First-principles data

Within r2SCAN, YIrP (space group P-62m) is found to have a density of states within about 0.2 eV of the Fermi level of 0.419 states/eV per atom.
Within HSE06, S on O's site in amorphous Ta2O5 (mean over sites) (remark: this method failed its lab check; a learned potential made the glass) is found to have an effective correlation energy U (charge +1) of -0.87 eV and an effective correlation energy U (charge 0) of 2.57 eV.
Sc<sub>2</sub>NiAuC (space group No. 123) was studied in r2SCAN, where its volume equals 15 Å³ per atom.
Within HSE06, Pb2CdSnSe4 (space group R3m) (-0.8% uniaxial strain along [0001]) is found to have a volume of 27 Å³ per atom.
Within PBEsol, Sc<sub>2</sub>ZrTiCo<sub>4</sub> (space group No. 123) is found to have a density of states within about 0.2 eV of the Fermi level of 0.659 states/eV per atom, a spin polarisation near the Fermi level of 22.31 %, a shear modulus (Hill average) of 59.71 GPa, a Young's modulus (Hill average) of 157.0 GPa, an elastic constant C11 of 212.0 GPa and an elastic constant C12 of 100.2 GPa.
CuSbSe (space group No. 62) was studied in r2SCAN, where its bulk modulus equals 58 GPa.
Within r2SCAN, NbRhSb (space group F-43m) is found to have a depth of absorption at 30.4 nm by TDDFT of 9.9 nm, a depth of absorption at 58.4 nm by TDDFT of 14.1 nm, a reflectance at 30.4 nm by TDDFT of 1.71 % and a reflectance at 58.4 nm by TDDFT of 10.06 %.
The point defect S<sub>Ge</sub> in monoclinic Cu<sub>2</sub>GeS<sub>3</sub> was studied in HSE06 (remark: further charges may be stable), where its transition level above valence band (0/-1) equals 0.44 eV, its transition level below conduction band (0/-1) equals 0.76 eV, its transition level above valence band (-1/-2) equals 1.03 eV and its transition level below conduction band (-1/-2) equals 0.16 eV.
Within r2SCAN, the (110) surface of MgGa2SiN4 (space group I-42m) (ending in N over 2 Ga and, on the other side, ending in MgSiN2 over N) is found to have a mean surface energy of 2.14 J/m², a filled surface states above valence top of 0.45 eV, an empty surface states below conduction bottom of 0.33 eV and a mean tensile surface stress averaged over directions of -0.3 N/m.
BaAu<sub>2</sub>GeSe<sub>4</sub> (space group No. 23) was studied in r2SCAN+rVV10, where its distance to the next valence band equals 1.16 eV.
a cubic HfRu(110)/orthorhombic Zn<sub>2</sub>SnO<sub>4</sub>(100) [spinel (110)] stack was studied in r2SCAN+rVV10 (remark: this method failed a lab check: work of separation), where its work of separation equals 3.70 J/m².
Within r2SCAN, FeTa<sub>3</sub>S<sub>6</sub> (space group No. 182) is found to have a sizes of spin moments (with spin-orbit coupling, Fe) of 3.20 μB and a net spin moment (with spin-orbit coupling) of 3.46 μB per formula unit.